Compound  Space group  Theory  Result
ZnGa$_{2}$Al$_{4}$  P2$_{1}$/m  r²SCAN  distance to the convex hull 116 meV per atom; cohesion energy 2.96 eV per atom; total DOS at the Fermi energy 0.37 per eV per atom; unrenormalised electronic heat capacity coefficient 6.02 mJ/(mol K²); density 4.42 g/cm^3
Ni$_{4}$Zn  R$\bar{3}$m  r²SCAN  distance to the convex hull 75 meV per atom; cohesion energy 4.04 eV per atom; total DOS at the Fermi energy 1.00 per eV per atom; unrenormalised electronic heat capacity coefficient 11.85 mJ/(mol K²); density 9.09 g/cm^3
MgNi$_{4}$Rh  F$\bar{4}$3m  r²SCAN  distance to the convex hull 111 meV per atom; cohesion energy 4.34 eV per atom; total DOS at the Fermi energy 1.27 per eV per atom; unrenormalised electronic heat capacity coefficient 18.00 mJ/(mol K²); density 8.21 g/cm^3
KAmSe$_{4}$  P4/nbm  r2SCAN+rVV10  distance to the convex hull 0.0 meV per atom; cohesion energy 3.60 eV per atom; total DOS at the Fermi energy 0.32 per eV per atom; unrenormalised electronic heat capacity coefficient 4.62 mJ/(mol K²); density 6.10 g/cm^3; ΔE$_{f}$ with SOC -1.222 eV per atom